{"formula": "Ir2S3", "sg": "Pbcn, no. 60", "case": "p-type transport", "xc": "r2SCAN + spin-orbit coupling", "remark": "The undoped crystal's own electrons and holes change the coefficient by 10 μV/K or more up to 10¹⁸ per cm³ at 900 K, and the second set's often at heavier doping and lower temperature too. Those values hang on the gap, and on giving electrons and holes the same relaxation time. r2SCAN usually makes a gap too narrow", "Seebeck coefficient at 900 K (doping 1e+18 per cm³) [μV/K]": 455, "Seebeck coefficient at 900 K (doping 1e+19 per cm³) [μV/K]": 496, "Seebeck coefficient at 900 K (doping 1e+20 per cm³) [μV/K]": 310, "Seebeck coefficient at 900 K (doping 1e+21 per cm³) [μV/K]": 150}
{"formula": "AuNiBa3", "sg": "C2/m, no. 12", "case": "(001) surface, Au-terminated, with Ba beneath", "xc": "r2SCAN+rVV10", "tensile surface stress averaged over directions [N/m]": -0.1}
{"formula": "Ir2InO6", "sg": "P21/m, no. 11", "xc": "r2SCAN", "elastic constant (C46) [GPa]": 2.0}
{"formula": "GaAgY2", "sg": "Fm-3m, no. 225", "xc": "r2SCAN", "shear modulus [GPa]": 35.9, "Young's modulus [GPa]": 92.6, "Poisson ratio": 0.29, "density [g/cm³]": 6.29, "hydrostatic bulk modulus [GPa]": 72.6, "universal anisotropy index": 0.07}
{"formula": "RuMg2", "sg": "P-62m, no. 189", "xc": "r2SCAN", "volume [Å³ per atom]": 16.8}
{"formula": "AlTi7N8", "sg": "Fm-3m", "case": "neutral Ti vacancy, site 4b at 0.5 0.5 0.5, Ti-rich", "xc": "r2SCAN", "formation energy [eV]": 2.34}
{"formula": "zircon (ZrSiO4)", "case": "substitutional N on the O site complexed with substitutional Al on the Si site", "xc": "PBE0", "remark": "Al_Si–N_O(+6) has rearranged away from the named sites; Al_Si–N_O(+6) may not be converged; Al_Si–N_O(+4) has rearranged away from the named sites", "transition level above valence band (+6/+4) [eV]": 1.33}
{"formula": "NiPtZr2Si4", "sg": "Pm, no. 6", "case": "(100) biaxial strain, ε = +1.5%", "xc": "r2SCAN", "calculated band gap [eV]": 0.00}